When orthorhombic ordered TaAs0.5P0.5 (Imm2) (superlattice period 3 + 3) is calculated with r²SCAN, the V/N is 16.6 Å³/atom.

When monoclinic Ti6N5 (C2/m) is calculated with r²SCAN, the ρ is 5.23 g/cm^3, the energy of cohesion is 6.59 eV atom⁻¹ and the total DOS at the Fermi energy is 0.445 per eV per atom.